compound, space group, case, theory, remark, result, measured
pseudobrookite O₅Sc₂Ti, -, -, a fit to the RPA's screening (on r2SCAN's bands), -, range-separation parameter of the model dielectric function 1.38 Å⁻¹, -
monoclinic CeGeKSe₄, "P2₁, no. 4", -, r2SCAN+rVV10 shifted to the HSE06 gap, -, computed optical absorption onset relative to Eg 0.10 eV; photon energy hν at the 10 per micron onset of direct absorption 4.02 eV; direct optical absorption coefficient α at λ = 589 nm 0.00 per μm; ideal solar cell efficiency for a 0.5 μm thick absorber with direct absorption only 6.6 %, -
C11H12Cl2, P-1, -, r2SCAN+rVV10, -, hole mass mh at 13 degrees from [01−1] 3.8 m0; mh at 11° to [100] 9.2 m0, -
famatinite Cu3SbS4, I-42m, -, HSE06 + SOC, -, undoped conductivity σ divided by scattering time τ at 300 K 0.00060 ×10¹⁸ per Ω m s; undoped conductivity σ divided by scattering time τ at 600 K 0.12 ×10¹⁸ per Ω m s; undoped conductivity σ divided by scattering time τ at 900 K 0.93 ×10¹⁸ per Ω m s, -
SnSiS2Te2, P21, -, MS0, doubtful: it includes the strain energy of another functional's geometry, ΔEf -0.27 eV atom⁻¹, -
trigonal Sc₂Te₆Zr₃, "P-31m, no. 162", -, LDA, -, μs (repulsion due to spin fluctuations) 0.22, -
hexagonal BiRb₆Sb, "P-6m2, no. 187", -, r2SCAN+rVV10, -, ΔEf -0.49 eV atom⁻¹, -
cubic As₂Pt, "Pa-3, no. 205", -, HSEsol, -, ΘD 403 K, Debye temperature 325 K (approximate)
orthorhombic O₄Ti₃, "Fmm2, no. 42", -, r2SCAN+U, -, compression modulus 194 GPa, -
tetragonal ordered Sr₀.₅Ca₀.₅Se, "P4/nmm, no. 129", "V_Se center, 2c site (0.25, 0.25, 0.38)", r2SCAN+rVV10 with HSE06 band edges, further charges may be stable, ZPL of the conduction-band-to-defect transition (initial charge state +2) 1.55 eV; E_rel (e⁻ capture at q = +2) 0.52 eV; mean phonon energy of the q → q − 1 electron-capture transition with q = +2 21 meV; lower bound on the electron–phonon coupling strength (Huang–Rhys S) for electron capture at defect charge +2 25.2; configuration-coordinate crossing-point barrier for electron capture by the +2 charge state 0.50 eV; emission maximum assuming radiative electron capture by a center of charge +2 1.02 eV, -
tetragonal Au₅La₈Ru, "I-4, no. 82", -, r2SCAN, -, DOS at the Fermi level (SOC included) 1.03 per eV per atom, -
tetragonal CuOSeY, "P4/nmm, no. 129", n-type carriers, HSE06 + SOC, -, Seebeck coefficient at 300 K and a carrier concentration of 1e+18 cm⁻³ -330 uV/K; Seebeck coefficient at 300 K and a carrier concentration of 1e+19 cm⁻³ -150 uV/K; Seebeck coefficient at 300 K and a carrier concentration of 1e+20 cm⁻³ -43 uV/K, -
orthorhombic B₂Cs₂LiNdO₆, "Pbcm, no. 57", -, r2SCAN, -, electron Fröhlich parameter αe 5.64; Fröhlich α (holes) 10.6; mean longitudinal optical phonon energy 40 meV, -
rhombohedral ordered ZnTe₀.₂₅Se₀.₇₅, "R3m, no. 160", Nᵢ center, r2SCAN+rVV10, -, binding energy of a single interstitial N atom -3.33 eV; change in cell volume induced by one extra nitrogen atom 11.1 Å3; net cell magnetic moment change ΔM for one added N atom 1 Bohr magnetons, -
trigonal Ga₃InP₃Sb, "P3m1, no. 156", under 2 GPa, PBEsol, -, lowest q = 0 optical phonon frequency ν_opt (minus sign if imaginary) 39.65 cm-1, -
hexagonal N₇ScSi₄Sr, "P6₃mc, no. 186", 600 K, r2SCAN, -, lattice contribution to the thermal conductivity 6.0 W/(m·K); phonon thermal conductivity of the isotopically pure crystal 6.0 W/(m·K); κL at 100 nm grain size 4.4 W/(m·K); lattice thermal diffusivity αL 1.9 mm²/s; CV/V 3.19 MJ/(m³ K); heat-capacity-weighted phonon–phonon linewidth in per cent of frequency 1.6, -